Simulation summary

[GGA-PBEsol] MnGa in I41/amd: conventional cell volume = 106.2 Å³, number of atoms in the cell = 8
[PET-OMat-S (machine-learned potential)] W2CrO9 in No. 65: unit-cell volume = 335.8 Å³, number of atoms in the cell = 24
[Stillinger-Weber (force field)] Cd2SSe in No. 115: cell volume = 104.9 Å³, number of formula units Z = 1
[r2SCAN meta-GGA] Zr2Pt9Sn in No. 123: unit cell volume (Z = 1) = 195.5 Å³
[r2SCAN meta-GGA] LuIr3Sn2 in Imma: volume of the unit cell (24 atoms) = 471.4 Å³, volume per atom = 19.64 Å³
[GGA-PBEsol] Ti2NbPt in No. 225: unit cell volume (Z = 4) = 247.9 Å³, volume per atom = 15.50 Å³
[HSEsol] Ag7PbP3S12 in P21/c (remark: it relaxed far from the starting structure): unit cell volume (Z = 4) = 1971 Å³, volume per atom = 21.42 Å³
[GGA-PBEsol] HfMoCo2Si2 in No. 31: unit cell volume = 157.5 Å³, number of atoms in the cell = 12, volume per atom = 13.13 Å³
[MACE-MPA-0 (machine-learned potential)] Cd2PtZn in No. 123: conventional cell volume (4 atoms) = 73.28 Å³
[revPBE+D3] ZnTe: unit cell volume = 221.9 Å³, number of atoms in the cell = 8, volume per atom = 27.74 Å³
[PBE+U] ScTaO4 in P-4m2: unit-cell volume (6 atoms) = 64.76 Å³
[GGA-PBEsol] CuFeSeTe in No. 160: cell volume (hexagonal axes, 12 atoms) = 210.3 Å³
[PET-MAD-S 1.6 (machine-learned potential)] TaTiC2 in No. 187: cell volume = 131.2 Å³, number of atoms in the cell = 12, volume per atom = 10.94 Å³
[DFT-LDA] LiF in No. 216: unit cell volume (Z = 4) = 74.13 Å³
[SOGGA] Sc3GaC in P63/mmc: cell volume V = 174.0 Å³, number of formula units Z = 2, volume per atom = 17.40 Å³
[GGA-PBEsol] YSi2NbO8 in No. 82: volume of the unit cell (Z = 2) = 237.7 Å³
[r2SCAN meta-GGA] ScGaO3 in No. 185: unit cell volume = 326.1 Å³, number of formula units Z = 6
[PET-OMat-S (machine-learned potential)] MoCo3Si4 in No. 146: unit cell volume (hexagonal axes, 24 atoms) = 290.1 Å³, volume per atom = 12.09 Å³
[SCAN] K2PdCl4 in No. 123: unit cell volume (7 atoms) = 200.8 Å³, volume per atom = 28.69 Å³
[vdW-DF-cx] SrBeSi2 in No. 63: cell volume V = 291.2 Å³, number of atoms in the cell = 16
[optB88-vdW] HfTa3O8 in No. 12: conventional cell volume (24 atoms) = 291.5 Å³
[r2SCAN meta-GGA] Au3Zn in No. 194: volume of the unit cell = 133.0 Å³, number of atoms in the cell = 8
[r2SCAN meta-GGA] β-K3AlF6: cell volume (100 atoms) = 1508 Å³, volume per atom = 15.08 Å³
[Tersoff (force field)] GeSi3 in No. 115: unit cell volume = 82.56 Å³, number of formula units Z = 1
[PET-OMAD-S (machine-learned potential)] SiGe in Pmma: volume of the unit cell (4 atoms) = 84.95 Å³
[GGA-PBE] Zn2PtGa in No. 216: volume of the unit cell = 241.0 Å³, number of atoms in the cell = 16, volume per atom = 15.06 Å³
[GAM] ordered In0.6Al0.4P0.4Sb0.6 in No. 160: conventional cell volume (hexagonal axes, 30 atoms) = 911.8 Å³
[r2SCAN meta-GGA] TiFe2 in I4/mmm: volume of the conventional unit cell (Z = 2) = 79.02 Å³
[r2SCAN meta-GGA] LiAtO3 in No. 173: cell volume (10 atoms) = 126.0 Å³
[PBEsol+D3(BJ)] Sb2Se2Te in No. 160: unit cell volume (hexagonal axes, Z = 3) = 395.0 Å³, volume per atom = 26.33 Å³
[PBEsol+D3(BJ)] CaC2-type BaO2: cell volume (6 atoms) = 95.32 Å³, volume per atom = 15.89 Å³
[GGA-PBEsol] HfAu2 in I4/mmm: unit cell volume = 107.2 Å³, number of formula units Z = 2, volume per atom = 17.87 Å³